Computed values

Sc4HfN5 (space group I4/m, #87) was studied in r2SCAN, where its unit cell volume (Z = 2) equals 227.4 Å³ and its volume per atom equals 11.37 Å³.
Within PET-OMat-S (machine-learned potential), Ti6Mo2AlCo3 (space group Cmmm, #65) is found to have a unit cell volume (Z = 2) of 349.5 Å³ and a volume per atom of 14.56 Å³.
Within r2SCAN, NbMn2P12 (space group C2/c, #15) is found to have a unit cell volume of 897.0 Å³ and a number of formula units Z of 4.
Sr3PBr3 (space group Pm-3m, #221) was studied in SG4, where its unit cell volume (7 atoms) equals 231.1 Å³ and its volume per atom equals 33.02 Å³.
NaNbSe2 (space group P-6m2, #187) was studied in MACE-MPA-0 (machine-learned potential), where its unit cell volume (4 atoms) equals 84.00 Å³.
Within r2SCAN, Ti3Fe6InGa2 (space group Immm, #71) (remark: doubtful) is found to have a unit cell volume (24 atoms) of 333.4 Å³.
NbRuGe (space group Pnma, #62) was studied in r2SCAN, where its unit cell volume (12 atoms) equals 185.6 Å³.
Cu2ZnTiS4 (space group P-42m, #111) was studied in r2SCAN, where its unit cell volume (Z = 1) equals 166.0 Å³.
Within PBEsol, Ti6TaAl5 (space group P2/m, #10) is found to have a unit cell volume of 192.3 Å³ and a number of atoms in the cell of 12.
MoIrSi (space group F-43m, #216) was studied in LDA, where its unit cell volume (Z = 4) equals 193.7 Å³ and its volume per atom equals 16.15 Å³.
LiAg2PCl6 (space group R3, #146) was studied in r²SCAN+D3(BJ), where its unit cell volume (hexagonal axes, Z = 3) equals 940.4 Å³.
Ca2CuCl5 (space group C2/m, #12) was studied in r²SCAN+rVV10, where its unit cell volume (16 atoms) equals 437.1 Å³.
Within HSE06, Sr2As2O2S3 (space group C2/m) is found to have a unit cell volume of 366.8 Å³ and a number of formula units Z of 2.
rutile-type ZrO2 (space group P42/mnm) was studied in rigid-ion Morse (force field), where its unit cell volume (Z = 2) equals 76.76 Å³.
cubic CoSe2 (space group Pa-3) was studied in PBE, where its unit cell volume (12 atoms) equals 199.9 Å³.
Sr12BiTa7O32 (space group P1, #1) was studied in HSE06, where its unit cell volume equals 805.0 Å³ and its number of formula units Z equals 1.
Within r2SCAN, YIn2Sc3Pd6 (space group Immm, #71) is found to have a unit cell volume of 435.9 Å³, a number of formula units Z of 2 and a volume per atom of 18.16 Å³.
frohbergite (FeTe2) was studied in LDA, where its unit cell volume (6 atoms) equals 118.3 Å³.
Within PBE, In7Sb (space group P-6m2, #187) is found to have a unit cell volume of 223.9 Å³, a number of atoms in the cell of 8 and a volume per atom of 27.99 Å³.
Within AM05, spinel ZnMn2O4 is found to have a unit cell volume (Z = 4) of 297.9 Å³.
Within PBEsol, LuLi6Se8 (space group Fm-3m, #225) is found to have a unit cell volume (Z = 4) of 1712 Å³.
Within PBEsol, HfNbCN (space group P21/m, #11) is found to have a unit cell volume (Z = 2) of 90.42 Å³.
MnCl3 (space group R-3m) was studied in r²SCAN+rVV10, where its unit cell volume (hexagonal axes, Z = 12) equals 1358 Å³ and its volume per atom equals 28.29 Å³.
Within PBEsol, NiMn (space group R-3m, #166) (remark: doubtful) is found to have a unit cell volume (hexagonal axes) of 62.15 Å³ and a number of formula units Z of 3.
Within HISS+SOC, PbHgSn2Se4 (space group C2/m, #12) is found to have a unit cell volume of 428.2 Å³ and a number of atoms in the cell of 16.
Within PET-OMAD-S (machine-learned potential), In2CN (space group R-3m) is found to have a unit cell volume (hexagonal axes) of 158.0 Å³, a number of formula units Z of 3 and a volume per atom of 13.17 Å³.
Cs2PtI2Br2 (space group Pmm2, #25) was studied in HSE06, where its unit cell volume equals 337.0 Å³ and its number of atoms in the cell equals 7.
Y2ScGaN4 (space group R3m, #160) was studied in PET-MAD-S 1.6 (machine-learned potential), where its unit cell volume (hexagonal axes) equals 299.0 Å³ and its number of formula units Z equals 3.
Within r2SCAN, MoWCu2Rh2 (space group Imm2, #44) is found to have a unit cell volume of 164.5 Å³ and a number of atoms in the cell of 12.
MoTc2Si (space group Ama2, #40) was studied in r2SCAN, where its unit cell volume equals 224.0 Å³ and its number of atoms in the cell equals 16.
tetragonal CaTiO3 (space group I4/mcm, #140) was studied in HSE06, where its unit cell volume equals 222.9 Å³ and its number of atoms in the cell equals 20.
Within r2SCAN, δ-VO(PO4) is found to have a unit cell volume (56 atoms) of 715.1 Å³.